We ran r²SCAN+rVV10 on Y4InSe3 in I4/mmm, No. 139 and found that its shortest Y–Se bond length is 2.90 angstrom and its shortest Y–In bond length is 2.93 angstrom.

When Sc2PdGa8 in P4/mmm, No. 123 is calculated with r2SCAN, the shortest Pd–Ga bond length is 2.53 angstrom, the closest Ga–Ga contact distance is 2.81 angstrom and the shortest Sc–Ga bond length is 2.87 angstrom.

When Sr2Ag7 in Cmcm, No. 63 is calculated with r2SCAN, the closest Ag–Ag contact distance is 2.80 angstrom and the shortest Sr–Ag bond length is 3.24 angstrom.

We ran r2SCAN on Hf5NiSb3 in P63/mcm and found that its shortest Hf–Ni bond length is 2.60 angstrom, its closest Hf–Hf contact distance is 2.85 angstrom and its shortest Hf–Sb bond length is 2.92 angstrom.

When Tl2NpTa3O12 in R-3m, No. 166 is calculated with r2SCAN, the shortest Ta–O bond length is 1.96 angstrom, the shortest Np–O bond length is 2.01 angstrom and the shortest Tl–O bond length is 3.00 angstrom.

We ran r2SCAN on K3Tl(SO4)2 in P-3m1, No. 164 and found that its shortest S–O bond length is 1.47 angstrom, its shortest K–O bond length is 2.54 angstrom and its shortest Tl–O bond length is 2.76 angstrom.

We ran r2SCAN on Ba4SrAg in C2/c, No. 15 and found that its shortest Ba–Ag bond length is 3.36 angstrom and its shortest Ba–Sr bond length is 4.14 angstrom.

We ran r2SCAN on V8W5 in R-3m, No. 166 and found that its closest V–V contact distance is 2.29 angstrom and its shortest V–W bond length is 2.53 angstrom.

When Sr2NiAgN in P4/mmm, No. 123 is calculated with r2SCAN, the shortest Ni–N bond length is 1.80 angstrom, the shortest Sr–N bond length is 2.71 angstrom and the shortest Sr–Ag bond length is 3.25 angstrom.

When NaYO2 in R-3m, No. 166 is calculated with r2SCAN, the shortest Y–O bond length is 2.29 angstrom and the shortest Na–O bond length is 2.52 angstrom.

We ran r²SCAN+rVV10 on Na3NdEr2Se6 in C2/m, No. 12 and found that its shortest Er–Se bond length is 2.84 angstrom, its shortest Na–Se bond length is 2.94 angstrom and its shortest Nd–Se bond length is 2.94 angstrom.

We ran r²SCAN+rVV10 on SrSbS3 in C2/m, No. 12 and found that its closest S–S contact distance is 2.11 angstrom, its shortest Sb–S bond length is 2.42 angstrom and its shortest Sr–S bond length is 3.00 angstrom.

When WSe2 in P-6m2, No. 187 is calculated with r²SCAN+rVV10, the shortest W–Se bond length is 2.53 angstrom.

When Nb3WIr4 in Pmmm, No. 47 is calculated with r2SCAN, the shortest Nb–Ir bond length is 2.74 angstrom and the shortest W–Ir bond length is 2.77 angstrom.

We ran r²SCAN+rVV10 on Ba2CeBe2As4 in C2/m, No. 12 and found that its shortest Be–As bond length is 2.32 angstrom, its shortest Ce–As bond length is 2.87 angstrom and its shortest Ba–As bond length is 3.28 angstrom.

When CuAu8Sn2 in Immm, No. 71 is calculated with r2SCAN, the shortest Cu–Au bond length is 2.64 angstrom, the closest Au–Au contact distance is 2.85 angstrom and the shortest Au–Sn bond length is 2.89 angstrom.

We ran r2SCAN on MgBeSn2P4 in I-4 and found that its shortest Be–P bond length is 2.22 angstrom, its shortest Mg–P bond length is 2.51 angstrom and its shortest Sn–P bond length is 2.51 angstrom.

We ran r²SCAN+U on FrMnInF6 in Imma, No. 74 and found that its shortest In–F bond length is 2.06 angstrom, its shortest Mn–F bond length is 2.06 angstrom and its shortest Fr–F bond length is 3.16 angstrom.

We ran r²SCAN+rVV10 on CsK3Tl2Br6 in C2/m and found that its shortest K–Br bond length is 3.20 angstrom, its shortest Tl–Br bond length is 3.30 angstrom and its shortest Cs–Br bond length is 3.49 angstrom.

We ran r2SCAN on Li3Ag2NpS6 in C2/m, No. 12 and found that its shortest Ag–S bond length is 2.55 angstrom, its shortest Np–S bond length is 2.55 angstrom and its shortest Li–S bond length is 2.56 angstrom.

When Ti4ZnGaN2 in P-6m2, No. 187 is calculated with r2SCAN, the shortest Ti–N bond length is 2.07 angstrom, the shortest Ti–Ga bond length is 2.77 angstrom and the shortest Ti–Zn bond length is 2.80 angstrom.

When Sc3RhGaAl2Ge2 in Amm2, No. 38 is calculated with r2SCAN, the shortest Rh–Al bond length is 2.55 angstrom, the shortest Al–Ge bond length is 2.59 angstrom, the shortest Ga–Ge bond length is 2.60 angstrom and the shortest Sc–Rh bond length is 2.74 angstrom.

We ran r2SCAN on Ti3V2Ge3 in P63/mcm and found that its closest V–V contact distance is 2.53 angstrom and its shortest Ti–Ge bond length is 2.56 angstrom.

We ran r²SCAN+U on CuFeF6 in R-3, No. 148 and found that its shortest Cu–F bond length is 1.89 angstrom and its shortest Fe–F bond length is 1.92 angstrom.